First-principles data

Compound  Space group  Theory  Result
BaAl2Te4  P4/nbm, no. 125  r²SCAN+rVV10  bulk modulus 26 GPa
Ba3In4Ge2  C2/m, no. 12  DFT (r2SCAN)  plasma energy ħω_p 2.22 eV; rms Fermi velocity ⟨v_F²⟩^(1/2) 4.22 ×10⁵ m/s; product of electrical resistivity ρ and carrier mean free path λ 44.3 ×10⁻¹⁶ Ω m²; minimum unscreened plasma frequency 1.93 eV; largest principal value of ωp 2.42 eV; ρλ product along the best axis 36.6 ×10⁻¹⁶ Ω m²
Ag2CdSnS4  I-42m, no. 121  r²SCAN+rVV10  principal EFG component Vzz at the Ag site -3.74 ×10²¹ V/m²; EFG asymmetry parameter η at the Ag site 0.00; principal EFG component Vzz at the Cd site 4.15 ×10²¹ V/m²; EFG asymmetry parameter η at the Cd site 0.00; principal EFG component Vzz at the Sn site 0.40 ×10²¹ V/m²; EFG asymmetry parameter η at the Sn site 0.00
Ag2ZrF7  C2/c, no. 15  hybrid DFT (HSE06)  optical permittivity ε_opt 5.51; refraction index 2.35; Δn 1.574; normal-incidence reflectance below the band gap 0.162; αel 17.2 Å³ per formula unit